Simulation summary

Q: What does r2SCAN+rVV10 give for Pb₂Ti₃O₈ [C2/m]?
A: The IE (monolayer) is 5.69 eV, the electron affinity of the monolayer is 2.73 eV, the overall nucleus-to-nucleus thickness of the 2D sheet is 4.57 Å, the interlayer spacing in the crystal is 5.75 Å and the min. interlayer contact length is 2.75 Å.